DFT results

- film of Te$_{4}$O$_{9}$(0001) (R-3) on HfS$_{2}$(0001) (P-3m1): r2SCAN+rVV10 interfacial work of separation 0.273 J/m^2, shortest nearest-neighbour distance across the interface 3.23 Å, interface dipole Δ 0.0195 eV
- film of Co$_{2}$B(110) (I4/mcm) on ZrO$_{2}$(11-1) (P2$_{1}$/c): r2SCAN+rVV10 (remark: this method failed a lab check: work of separation) interfacial work of separation 1.84 J/m^2
- film of InP(110) (F-43m) on InGaP$_{2}$(112) (P-4m2) [zincblende (110)], fit 2: r2SCAN+rVV10 interfacial work of separation 1.78 J/m^2, smallest atom-to-atom distance between the two slabs 2.37 Å, interface dipole Δ -0.04 eV
- Fm-3m SrO(100) on I-42d CuInSe2(103): r2SCAN+rVV10 interfacial work of separation 0.520 J/m^2, shortest nearest-neighbour distance across the interface 1.86 Å, interface dipole Δ -1.78 eV
- film of HfSe$_{3}$(001) (P2$_{1}$/m) on BaPdS$_{2}$(110) (Cmcm): r2SCAN+rVV10 interfacial work of separation 0.375 J/m^2, shortest nearest-neighbour distance across the interface 3.39 Å, interface dipole Δ 1.26 eV
- Pm-3m PrHg(110) on F-43m BeTe(110): r2SCAN+rVV10 (remark: this method failed a lab check: work of separation) interfacial work of separation 1.17 J/m^2
- film of RhSi(100) (P2$_{1}$3) on AlSb(110) (F-43m): r2SCAN+rVV10 (remark: this method failed a lab check: work of separation) interfacial work of separation 1.31 J/m^2
- P-3m1 CaI2(0001) on C2/c LaNbO4(010): r2SCAN+rVV10 interfacial work of separation 0.26 J/m^2, shortest nearest-neighbour distance across the interface 3.35 Å, interface dipole Δ -0.27 eV
- B-terminated aluminium diboride-structured VB$_{2}$(0001)–CuPd(110) interface: r2SCAN+rVV10 interfacial work of separation 3.78 J/m^2, adhesion work (no more than twice the surface energy of the metal) 3.78 J/m^2, Young's contact angle 20 deg, interfacial spacing d 1.86 Å
- film of CoSi$_{2}$(110) (Fm-3m) on MgTe(11-20) (P6$_{3}$mc): r2SCAN+rVV10 (remark: this method failed a lab check: work of separation) interfacial work of separation 1.01 J/m^2
- Cu(111) on ZrO2(210) (polar orthorhombic hafnia structure): r2SCAN+rVV10 (remark: this method failed a lab check: a work of adhesion's change between two substrates) interfacial work of separation 1.06 J/m^2, adhesion work (no more than twice the surface energy of the metal) 1.06 J/m^2, Young's contact angle 115 deg [measured: Cu on ZrO2: work of adhesion = 0.65 J/m² (liquid metal)]
- film of TaGe$_{2}$(10-10) (P6$_{2}$22) on BaTiO$_{3}$(010) (Amm2): r2SCAN+rVV10 (remark: this method failed a lab check: work of separation) interfacial work of separation 1.91 J/m^2